First-principles data

Within r2SCAN with HSE06 band edges, an interstitial H atom (H_i) in rhodium sesquioxide(II) (remark: further charges may be stable) is found to have a number of unpaired electrons (q = +1) of 0.00 and a number of unpaired electrons (q = 0) of 1.
Br on O's site in monoclinic HfO2 (P21/c) (site 4e at 0.43 0.17 0.66) was studied in r2SCAN with HSE06 band edges, where its number of unpaired electrons (q = +1) equals 0.00, its number of unpaired electrons (q = 0) equals 1 and its number of unpaired electrons (q = -1) equals 0.00.
A vacant In site (VIn) in monoclinic InAlTe3 (Cc, No. 9) was studied in r2SCAN+rVV10 with HSE06 band edges, where its number of unpaired electrons (q = 0) equals 1, its number of unpaired electrons (q = -1) equals 0.00, its number of unpaired electrons (q = -2) equals 1 and its number of unpaired electrons (q = -3) equals 0.00.
A vacant O site (VO) in CaCl2-type platinum(IV) oxide was studied in r2SCAN with HSE06 band edges (remark: further charges may be stable), where its number of unpaired electrons (q = 0) equals 0.00 and its number of unpaired electrons (q = -1) equals 1.
Within r2SCAN with HSE06 band edges, a substitutional Al impurity at the Zr site (AlZr) in monoclinic ZrSi2O6 (C2/c, No. 15) is found to have a number of unpaired electrons (q = 0) of 1 and a number of unpaired electrons (q = -1) of 0.00.
A substitutional Cr impurity at the Zn site (CrZn) in monoclinic Ba2ZnO3 (C2/c, No. 15) was studied in r2SCAN with HSE06 band edges, where its number of unpaired electrons (q = -2) equals 4.
Within r2SCAN+rVV10 with HSE06 band edges, a substitutional Ta impurity at the Ge site (TaGe) in triclinic Ge4Se3S (P-1, No. 2) (lattice site 2i, frac. coords [0.24, 0.62, 0.62]) is found to have a number of unpaired electrons (q = +3) of 0.00, a number of unpaired electrons (q = +2) of 1, a number of unpaired electrons (q = +1) of 2 and a number of unpaired electrons (q = -2) of 1.
Within r2SCAN with HSE06 band edges, a vacant O site (VO) in cubic hafnium oxysulfide (HfOS) (P213, No. 198) (remark: further charges may be stable) is found to have a number of unpaired electrons (q = +2) of 0.00, a number of unpaired electrons (q = +1) of 1 and a number of unpaired electrons (q = 0) of 0.00.
A vacant Sr site (VSr) in monoclinic Sr3B2S6 (C2/c, No. 15) (site multiplicity 4, Wyckoff letter e, coordinates 0 0.02 0.25) was studied in r2SCAN with HSE06 band edges, where its number of unpaired electrons (q = +2) equals 0.00, its number of unpaired electrons (q = 0) equals 0.00, its number of unpaired electrons (q = -1) equals 1 and its number of unpaired electrons (q = -2) equals 0.00.
A vacant N site (VN) in trigonal GaAlN2 (P3m1, No. 156) (1b site (1/3, 2/3, 0.87)) was studied in r2SCAN with HSE06 band edges, where its number of unpaired electrons (q = +3) equals 0.00, its number of unpaired electrons (q = +2) equals 1, its number of unpaired electrons (q = +1) equals 0.00, its number of unpaired electrons (q = 0) equals 1 and its number of unpaired electrons (q = -1) equals 0.00.
A vacant Sn site (VSn) in stannite-type Cu2CdSnTe4 was studied in r2SCAN+rVV10 with HSE06 band edges, where its number of unpaired electrons (q = -2) equals 2 and its number of unpaired electrons (q = -3) equals 1.
A substitutional O impurity at the S site (OS) in monoclinic iron sulfarsenide (FeAsS) (P21/c, No. 14) was studied in r2SCAN with HSE06 band edges, where its number of unpaired electrons (q = +2) equals 2, its number of unpaired electrons (q = +1) equals 1, its number of unpaired electrons (q = 0) equals 0.00 and its number of unpaired electrons (q = -1) equals 1.
A substitutional Fe impurity at the Ca site (FeCa) in orthorhombic CaB4S7 (Pmn21, No. 31) was studied in r2SCAN with HSE06 band edges, where its number of unpaired electrons (q = 0) equals 4 and its number of unpaired electrons (q = -1) equals 3.
A Cd antisite on the Cs site (CdCs) in orthorhombic CsErCdTe3 (Cmcm, No. 63) was studied in r2SCAN+rVV10 with HSE06 band edges, where its number of unpaired electrons (q = +1) equals 0.00, its number of unpaired electrons (q = 0) equals 1 and its number of unpaired electrons (q = -1) equals 0.00.
Within r2SCAN with HSE06 band edges, N on O's site in monazite-type BiPO4 (P21/c) (site 4e at 0.35 0.6 0.04) is found to have a number of unpaired electrons (q = +3) of 0.00, a number of unpaired electrons (q = +2) of 1, a number of unpaired electrons (q = +1) of 0.00, a number of unpaired electrons (q = 0) of 1 and a number of unpaired electrons (q = -1) of 0.00.
A substitutional N impurity at the Se site (NSe) in orthorhombic CuAlSeS (I212121, No. 24) was studied in r2SCAN with HSE06 band edges (remark: further charges may be stable), where its number of unpaired electrons (q = 0) equals 1 and its number of unpaired electrons (q = -1) equals 0.00.